DFT results

Task: estimate the DFT (r2SCAN) result for Cs₄KLiGa₂F₁₂ (space group R3̄m, no. 166).
Answer: net magnetic moment 0.00 μB per formula unit

Task: estimate the DFT-PBEsol result for Ba₃BeO₃(O₂) (space group Pma2, no. 28).
Answer: net magnetic moment 0.00 μB per formula unit